Computed values

BaZrSe2S [P4/mmm, No. 123]; DFT-HSE06; calculated band gap: 0.8 eV